With r²SCAN, we obtain for Cu₂LiPSe₄ [I4̄2m, No. 121] a hole mass (in the ab plane) of 0.85 m_e and a hole mass (along c) of 0.64 m_e.
With r²SCAN, we obtain for maricite-type VMgAgO₄ a hole mass (along b) of 1.7 m_e, a hole mass (along a) of 4.0 m_e and a hole mass (along c) of 7.5 m_e.